Computed values

We ran DFT (r2SCAN) on CoNi3Si8 (space group Pm-3m) (at 600 K) and found that its heat-carrier mean free path (median) is 15 nm, its median group velocity of heat-carrying phonons is 3.9 km/s and its median lifetime of heat-carrying phonons is 3.8 ps.

We ran DFT (r2SCAN) on Ho<sub>8</sub>CoGa<sub>3</sub> intermetallic (space group P6<sub>3</sub>mc) and found that its electric field gradient (EFG) V<sub>zz</sub> at cobalt nuclei is 1.80 ×10²¹ V/m², its Co quadrupolar asymmetry parameter η<sub>Q</sub> is 0.00, its magnitude of e²qQ/h at the Co site is 18.3 MHz, its highest nuclear quadrupole resonance frequency of cobalt is 3.93 MHz, its electric field gradient (EFG) V<sub>zz</sub> at gallium nuclei is 3.46 ×10²¹ V/m² and its Ga quadrupolar asymmetry parameter η<sub>Q</sub> is 0.67.